compound  space group  case  theory  remark  result
NaCuSe3  C2/c  -  r2SCAN  -  DOS at the Fermi level 0.30 per eV per atom
ordered LaMg0.75Zn0.25  No. 123  -  r2SCAN  -  unscreened intraband plasma energy 2.82 eV; minimum Drude plasma frequency over polarization directions 2.46 eV; position of the lowest plasmon resonance 4.85 eV; extent of the optically clear region above the plasmon energy 0.00 eV; Q_LSP (−ε′/ε″) at 633 nm 0.35; fraction of incident sunlight absorbed by an opaque specimen 39 %
GeNbTa  No. 69  -2% [001] uniaxial strain  r2SCAN  -  lowest q = 0 optical phonon frequency ν_opt (minus sign if imaginary) 63.41 cm-1
Hf3MnRh2  P4/mmm  -  r2SCAN  -  average Bader volume per Hf atom 13.6 Å3; average Bader volume per Mn atom 17.2 Å3; average Bader volume per Rh atom 20.9 Å3
rhombohedral RbErS2(0001)/tetragonal PbClF(001) interface  -  -  r2SCAN+rVV10  -  work per unit area to separate the interface into two free surfaces 0.184 J/m²; shortest nearest-neighbor distance across the interface 3.46 Å; interfacial dipole shift -1.95 eV
La8P3S4Se  No. 166  -  r2SCAN+rVV10  -  optical dielectric constant (real part, 633 nm) 2.2; imaginary permittivity ε″ at 633 nm 1.1
BaNa2S4Si  No. 121  -  r2SCAN+rVV10  -  d_NN(Si–S) 2.14 Å; d_NN(Na–S) 2.70 Å; d_NN(Ba–S) 3.26 Å
zinc-blende GaSb  F-43m  Sb on Ga's site  r2SCAN+rVV10 with HSE06 band edges  -  unpaired electron number in the q = +2 state 0.00; unpaired electron number in the q = +1 state 1; unpaired electron number in the q = 0 state 0.00
Ag5Br6Na  No. 12  -  r2SCAN+rVV10  -  distance to the convex hull 6 meV per atom; cohesive energy 2.81 eV/atom; calculated density 6.04 g/cm^3
Heusler Fe2SnV  -  -  LDA  in its own antiferromagnetic order  magnetic moment 0.00 μ_B/atom
CuAu(101)/RhSi(001)  -  -  r2SCAN+rVV10  -  reversible work per unit area to separate the interface into two free surfaces 2.48 J/m²; W_ad (capped at 2γ_metal) 2.48 J/m²; contact angle 40 °; film–substrate separation 2.02 Å
H4Na2Pt  No. 139  -  r2SCAN  -  conduction-band density-of-states effective mass 0.58 m_0; effective density of states for electrons at T = 300 K 1.1e+19 cm^-3; CB1–CB2 separation 2.41 eV; valence-band hole effective mass 3.2 m_0; hole density-of-states effective mass 9.4 m_0; N_v at 300 K 7.3e+20 cm^-3